Simulation summary

ordered CdSe<sub>0.5</sub>Te<sub>0.5</sub> in P3m1 was studied in DFT-r2SCAN, where its volume of the conventional unit cell equals 128.0 Å³, its number of atoms in the cell equals 4 and its volume per atom equals 31.99 Å³.

Within DFT-r2SCAN, cubic AgO<sub>3</sub>Ta is found to have a volume of the conventional unit cell (Z = 1) of 62.23 Å³.

Within MACE-MPA-0 (machine-learned potential), CoPt5 in P4/mmm is found to have a volume of the conventional unit cell (Z = 1) of 90.12 Å³.

Within r2SCAN+rVV10, Ge<sub>2</sub>O<sub>4</sub>Sr<sub>3</sub>Te<sub>3</sub> in R3m is found to have a volume of the conventional unit cell (hexagonal axes, Z = 3) of 826.6 Å³ and a volume per atom of 22.96 Å³.

Within DFT-r2SCAN, O<sub>10</sub>P<sub>4</sub> in R3 is found to have a volume of the conventional unit cell (hexagonal axes) of 669.9 Å³ and a number of formula units Z of 3.

Li<sub>5</sub>Pt in P4/mmm was studied in HSEsol, where its volume of the conventional unit cell equals 98.56 Å³ and its number of atoms in the cell equals 6.

N<sub>2</sub>Ni<sub>3</sub> in R-3c was studied in DFT-r2SCAN, where its volume of the conventional unit cell (hexagonal axes) equals 279.0 Å³ and its number of formula units Z equals 6.

Within r2SCAN+rVV10, Ge<sub>4</sub>NiPt<sub>3</sub>Ti<sub>4</sub> in R3m is found to have a volume of the conventional unit cell (hexagonal axes, 36 atoms) of 602.7 Å³ and a volume per atom of 16.74 Å³.

Br<sub>6</sub>PdS<sub>2</sub> in P-1 was studied in rev-vdW-DF2, where its volume of the conventional unit cell equals 254.7 Å³ and its number of atoms in the cell equals 9.

Hf2TiSi2 in P4/mbm was studied in DFT-PBEsol, where its volume of the conventional unit cell (Z = 2) equals 167.9 Å³.

Within DFT-PBEsol, ThRu2P2 in P-3m1 is found to have a volume of the conventional unit cell (Z = 1) of 88.20 Å³.

Sr3CaTi4O12 in Pm was studied in DFT-PBEsol, where its volume of the conventional unit cell (20 atoms) equals 232.4 Å³.

M'-O<sub>4</sub>TaY in P2/c was studied in DFT-HSE06, where its volume of the conventional unit cell (Z = 2) equals 147.1 Å³.

Within DFT (LDA), Co<sub>2</sub>GaRu in Fm-3m is found to have a volume of the conventional unit cell of 187.0 Å³ and a number of formula units Z of 4.

Within r2SCAN+U, BaCrF<sub>6</sub>Li in P2<sub>1</sub>/c is found to have a volume of the conventional unit cell of 481.3 Å³ and a number of atoms in the cell of 36.

PtAg in Fddd was studied in vdW-DF3-opt1, where its volume of the conventional unit cell equals 255.4 Å³ and its number of atoms in the cell equals 16.